DFT results

TiPt2S3Se3 (Cm), -2.25% biaxial strain in the (001) plane by r2SCAN+D3(BJ)-ATM → energy relative to the unstrained structure 11.46 meV atom⁻¹, average in-plane stress (σ_xx + σ_yy)/2 (tensile > 0) -3.999 GPa
tetragonal Mg1 N1 O1 Sc1 (P4/mmm) by r2SCAN → energy offset between the first and second valence bands 0.00 eV
hexagonal La1 O19 Ta7 (P-6c2) by r2SCAN → bulk modulus B_0 201 GPa
Pd₅B₂(100) on top of GaP(110) by r2SCAN+rVV10 (remark: this method failed a lab check: work of separation) → work of separation W_sep 1.87 J/m2